First-principles data

Formula, Space group, Functional, Remark, Result
AlIrHfMg, F-43m, DFT-LDA, -, lowest zone-centre optic mode frequency (negative when imaginary) 146.4 1/cm
IrKS2, R-3m, r²SCAN+D3(BJ)-ATM, without LO-TO splitting, ω_max(Γ) 351 1/cm
WOCl3, P42/mnm, r²SCAN+U+rVV10, -, VB1–VB2 splitting in the spin channel of the VBM 0.03 eV
CoYP, P63/mmc, r²SCAN, -, L* value 79; a* (CIELAB colour) -2; b* coordinate in CIELAB colour space 21; CIELAB chroma C* 21